DFT results

According to DFT-HSE06, tetragonal MgScSe2 [P4/mmm] (remark: doubtful: it includes the strain energy of another functional's geometry) has a formation energy of -1.5 eV/atom.

According to DFT-r2SCAN, monoclinic MnBeB3 [P2/m] has a formation energy of -0.1 eV/atom.

According to DFT-PBEsol, hexagonal NbCuSe2 [P63mc] has a formation energy of -0.6 eV/atom.

According to OFR2, Hf4WRu [P4/mmm] (remark: doubtful: it includes the strain energy of another functional's geometry) has a formation energy of -0.2 eV/atom.

According to DFT-r2SCAN, hexagonal Ca3NiAl3Sn2 [P-62m] has a formation energy of -0.5 eV/atom.

At the PET-MAD-S 1.6 (machine-learned potential) level, orthorhombic Nb3AlN [Cmcm] shows a formation energy of -0.8 eV/atom.

According to DFT-r2SCAN, orthorhombic Sm2GeSb [Cmcm] has a formation energy of -1.1 eV/atom.

According to r²SCAN+rVV10, triclinic Y6RuBr10 [P-1] has a formation energy of -1.8 eV/atom.

According to DFT-r2SCAN, L12 Mn3Rh [Pm-3m] has a formation energy of -0.3 eV/atom.

At the DFT-r2SCAN level, tetragonal SrMg2Ge2 [I4/mmm] shows a formation energy of -0.5 eV/atom.

At the DFT-r2SCAN level, orthorhombic Pt2NiGe [Fmmm] shows a formation energy of -0.3 eV/atom.

According to DFT-r2SCAN, Fe3Ni2 [Pmna] has a formation energy of 0.0 eV/atom.

According to rev-vdW-DF2, tetragonal MoCu6Al [P4/mmm] (remark: doubtful: it includes the strain energy of another functional's geometry) has a formation energy of 0.1 eV/atom.

According to DFT-PBEsol, orthorhombic NbCuAl [Imma] has a formation energy of -0.3 eV/atom.

According to DFT-r2SCAN, orthorhombic WCoNi6 [Fmmm] (remark: doubtful) has a formation energy of 0.0 eV/atom.

According to r²SCAN+U, tetragonal Fe2MoO6 [P42/mnm] has a formation energy of -1.8 eV/atom.

According to DFT-r2SCAN, monoclinic TlY(SeO4)2 [C2/m] has a formation energy of -1.5 eV/atom.

According to DFT-r2SCAN, monoclinic VMnFe5Co [C2/m] has a formation energy of -0.1 eV/atom.

According to DFT-r2SCAN, trigonal Ti2Re [P-3m1] has a formation energy of -0.3 eV/atom.

At the DFT-HSE06 level, orthorhombic CaNb2O6 [Cmcm] shows a formation energy of -2.9 eV/atom. Experiment gives CaNb2O6 (Pbcn) a formation enthalpy of -2675.2 kJ/mol (298 K).

According to DFT-r2SCAN, ScZrAl2 [Pmmm] has a formation energy of -0.5 eV/atom.

According to MACE-MPA-0 (machine-learned potential), Nb4Cu [Fmmm] has a formation energy of 0.0 eV/atom.

According to r²SCAN+rVV10, rhombohedral Hf6C5As2 [R-3m] has a formation energy of -1.0 eV/atom.

According to DFT-PBEsol, Zn2AuAl [P4/mmm] has a formation energy of -0.1 eV/atom.

According to MACE-MPA-0 (machine-learned potential), trigonal ScHf3C2Se2 [P3m1] has a formation energy of -1.2 eV/atom.

At the MS-PBEl level, orthorhombic ordered Mg0.4Zn0.6O [Imm2] shows a formation energy of -1.8 eV/atom.

At the DFT-r2SCAN level, hexagonal Zr3Fe2In3 [P-62m] shows a formation energy of -0.2 eV/atom.

At the r²SCAN+D4 level, triclinic Cs2Sb2STe3 [P1] (remark: doubtful: it includes the strain energy of another functional's geometry) shows a formation energy of -0.7 eV/atom.

According to DFT-r2SCAN, orthorhombic Ca7RuN6 [Pbcn] has a formation energy of -0.8 eV/atom.

According to AM05, hexagonal NbNiSi [P63mc] (remark: doubtful: it includes the strain energy of another functional's geometry) has a formation energy of -0.7 eV/atom.

At the DFT-r2SCAN level, trigonal Ba3CaGe2O9 [P-3m1] shows a formation energy of -2.4 eV/atom.

At the r²SCAN+SOC level, Ta3Au3Zn3Al2Ga [P-1] (remark: doubtful: it includes the strain energy of another functional's geometry) shows a formation energy of -0.2 eV/atom.